COSe (space group R3m) | DSH | computed band gap E_g: 7.4 eV
TaV₇ (space group I4/mmm) | HSE12s+SOC | computed band gap E_g: 0.0 eV
Ti₃NbMo (space group C2/m) | r²SCAN | computed band gap E_g: 0.0 eV
LiIr₂O₆ (space group P4₂/mnm) | r²SCAN | computed band gap E_g: 0.0 eV
RaAuO₂ (space group C2/m) | HSE06 | computed band gap E_g: 2.4 eV
Hf4SSe7 (space group P3m1) | BEEF-vdW | computed band gap E_g: 0.6 eV
BaPt₂P (space group I4₁/amd) | r²SCAN+rVV10 | computed band gap E_g: 0.0 eV
SiPo₂ (space group P2₁/c) | r²SCAN | computed band gap E_g: 0.6 eV
Ti2CS (space group P63/mmc) | r²SCAN | computed band gap E_g: 0.0 eV [observed: band gap = 0 eV (MAX phase, a metal, no gap)]
Ba₂CdF₆ (space group I4/mmm) | TASK | computed band gap E_g: 6.5 eV
Fe₃RhO (space group Pm3̄m) | r²SCAN | computed band gap E_g: 0.0 eV
Sr₀.₉₃₈Cr₀.₀₆₂O (space group Fm3̄m), statistically disordered mixed crystal | HSE06 | computed band gap E_g: 2.8 eV
LiBaScSb2 (space group I-4m2) | r²SCAN0 | computed band gap E_g: 1.5 eV
CdCoFe₂V₂O₁₀ (space group Pmn2₁) | r²SCAN | computed band gap E_g: 0.9 eV
Ba₅Bi₂OSe (space group P4/mmm) | SG4 | computed band gap E_g: 0.4 eV
BaGa2B2O7 (space group Cmcm) | GW (G0W0 from r²SCAN) | computed band gap E_g: 7.1 eV
Mg₂Cd₃Se₂Te₃(0 1 0) surface (space group Imm2), t_film = 8.9 Å | HSE06 | computed band gap E_g: 2.4 eV
Ta6NiGe2 (space group P-62m) | PBEsol | computed band gap E_g: 0.0 eV
C₁₉H₁₅OP (space group P1̄) | HSE06 | computed band gap E_g: 3.2 eV
MoO(AsF₆)F₃ (space group P2₁/c) | HSE06 | computed band gap E_g: 5.6 eV
Sr₃Ca₃Ru₄O₁₄ (space group P1) | HSE06 | computed band gap E_g: 0.9 eV
MgCdZn2Te4 (space group I-42m) | HSE06 | computed band gap E_g: 2.2 eV
BaLaCu₂O₄ (space group Pmma) | PBE0 | computed band gap E_g: 3.7 eV
beryllium telluride (space group P4₂/mnm) | HSE06 | computed band gap E_g: 2.7 eV [observed: BeTe (F-43m): band gap = 2.8 eV]